Task: estimate the DFT-r2SCAN result for zircon-type scandium orthoarsenate (ScAsO4) (space group No. 141).
Answer: isochoric molar heat capacity at 50 K 10.8 J/(mol K), isochoric molar heat capacity at 100 K 42.0 J/(mol K), isochoric molar heat capacity at 200 K 84.6 J/(mol K), isochoric molar heat capacity at 298 K 107.4 J/(mol K), isochoric molar heat capacity at 600 K 135.0 J/(mol K) and isochoric molar heat capacity at 1000 K 144.0 J/(mol K)

Task: estimate the r²SCAN+rVV10 result for Mn(SeO4)2 (space group No. 12).
Answer: vibrational entropy S_vib at T = 50 K 25 J/(mol K), vibrational entropy S_vib at T = 100 K 66 J/(mol K), vibrational entropy S_vib at T = 200 K 148 J/(mol K), vibrational entropy S_vib at T = 298 K 218 J/(mol K), vibrational entropy S_vib at T = 600 K 373 J/(mol K) and vibrational entropy S_vib at T = 1000 K 504 J/(mol K)

Q: What does r²SCAN+U give for magnesium manganese(III) oxide (MgMn2O4) (space group No. 141)?
A: The vibrational entropy S_vib at T = 50 K is 3.5 J/(mol K), the vibrational entropy S_vib at T = 100 K is 20.3 J/(mol K), the vibrational entropy S_vib at T = 200 K is 67.9 J/(mol K), the vibrational entropy S_vib at T = 298 K is 113.4 J/(mol K), the vibrational entropy S_vib at T = 600 K is 217.0 J/(mol K) and the vibrational entropy S_vib at T = 1000 K is 301.7 J/(mol K).

Task: estimate the r²SCAN+U result for CuMn7(PO4)12 (space group No. 1).
Answer: hull distance 108 meV per atom, density of states at the Fermi level 0.32 per eV per atom, γ_bare 52.4 mJ/(mol K²) and theoretical density 3.41 g/cc